Nb3Mo5 (space group Cmmm, No. 65) by rev-vdW-DF2 -> volume of the conventional unit cell (16 atoms) 261.4 Å³